Crystal & Space group & Case & Functional & Result \\
\hline
cubic Zn4P6N12S & I-43m & (1 0 0)-oriented surface, top layer a half layer of P, then 2 Zn & DFT (r2SCAN) & E_SS − E_V (filled surface states) 1.18 eV; bulk CBM minus lowest unoccupied surface-state energy 2.38 eV; tensile surface stress τ averaged over in-plane directions 3.1 N/m \\
tetragonal V4Co5Sb5 & I-4 & (1 1 0)-oriented surface, top layer a half layer of Sb, then Co & DFT (r2SCAN) & E_SS − E_V (filled surface states) 0.28 eV; bulk CBM minus lowest unoccupied surface-state energy 0.29 eV; tensile surface stress τ averaged over in-plane directions 1.6 N/m \\
orthorhombic SrSnS3 & Pnma & (0 0 1)-oriented surface, top layer S, then Sn & DFT (r2SCAN) & E_SS − E_V (filled surface states) 0.37 eV; tensile surface stress τ averaged over in-plane directions 0.0 N/m \\
orthorhombic Zr2O(PO4)2 & Cmce & (2 0 1)-oriented surface, top layer O (out of ZrO), then 2 O, OP, Zr (out of ZrO) and O & DFT (r2SCAN) & E_SS − E_V (filled surface states) 1.32 eV; tensile surface stress τ averaged over in-plane directions 1.2 N/m \\
SrLaMnTaO6 & Pc & (010) surface, ending in O over O & r2SCAN+U & E_SS − E_V (filled surface states) 0.22 eV; bulk CBM minus lowest unoccupied surface-state energy 0.66 eV; tensile surface stress τ averaged over in-plane directions 0.6 N/m \\
rhombohedral In6TeO12 & R-3 & (21-34)-oriented surface, top layer O, then In6TeO10 & DFT (r2SCAN) & E_SS − E_V (filled surface states) 1.17 eV; bulk CBM minus lowest unoccupied surface-state energy 0.14 eV; tensile surface stress τ averaged over in-plane directions 0.9 N/m \\